crystal, symmetry, theory, result
fcc Pt, -, PET-MAD-S 1.6 (machine-learned potential), conventional cell volume (4 atoms) 61.66 Å³; volume per atom 15.42 Å³
MnPtRhSc, #216, DFT-r2SCAN, conventional cell volume 252.3 Å³; number of atoms in the cell 16
CoCu2La3O9, #164, r2SCAN+U, conventional cell volume 170.1 Å³; number of formula units Z 1
β-HTa2, -, DFT-PBEsol, conventional cell volume 76.05 Å³; number of formula units Z 2
SrCuTeF, P4/nmm, DFT-r2SCAN, conventional cell volume (8 atoms) 165.5 Å³
Ca4Te5Zn, #166, DFT-PBEsol, conventional cell volume (hexagonal axes) 885.6 Å³; number of atoms in the cell 30
CsLuO2, #194, DFT-r2SCAN, conventional cell volume (8 atoms) 141.8 Å³
Cd3HgS2Se2, #8, DFT-HSE06, conventional cell volume 438.1 Å³; number of formula units Z 2; volume per atom 27.38 Å³
As2BeCs2K2, #166, PET-MAD-S 1.6 (machine-learned potential), "conventional cell volume (hexagonal axes, 21 atoms) 816.9 Å³"
AlTi, #63, DFT-r2SCAN, conventional cell volume (Z = 4) 130.7 Å³
Ag4CaMg2, #139, HSE12s, conventional cell volume (Z = 2) 295.2 Å³
AsLaO4, #141, DFT-PBEsol, conventional cell volume 361.9 Å³; number of formula units Z 4
Cu9Au2Ge, P4/mmm, DFT-r2SCAN, conventional cell volume (12 atoms) 153.5 Å³
CdCsLiSe2, #119, DFT-HSE06, conventional cell volume 290.8 Å³; number of atoms in the cell 10
rock-salt SSr, -, DFT-PBE, conventional cell volume 222.9 Å³; number of formula units Z 4; volume per atom 27.86 Å³
O2Zr, #61, MACE-MPA-0 (machine-learned potential), conventional cell volume 333.9 Å³; number of formula units Z 8